Compound, Symmetry, Theory, Result
GaMo4S8, R3m, r2SCAN, E_hull 0.0 meV atom⁻¹; cohesive energy 4.70 eV/atom; density 5.03 g/cm3
Y2Pt8B, Amm2, r2SCAN, ρλ figure of merit along the worst transport axis 31.4 ×10⁻¹⁶ Ω m²
NiRuZnGe, Pmmm, r2SCAN, ρλ figure of merit along the worst transport axis 18.0 ×10⁻¹⁶ Ω m²
AmPd2Pt3, P6/mmm, r2SCAN, density of states at the Fermi level with spin-orbit coupling 1.37 per eV per atom